Compound; Space group; Theory; Result
LaIrGaN; P4/nmm, #129; r²SCAN; "minimum Ga–N interatomic distance 1.93 angstrom; minimum La–N interatomic distance 2.34 angstrom; minimum Ir–Ga interatomic distance 2.45 angstrom"
RhAs4; P2_1/c, #14; r²SCAN; "first-neighbor distance r(As–As) 2.44 angstrom; minimum Rh–As interatomic distance 2.50 angstrom"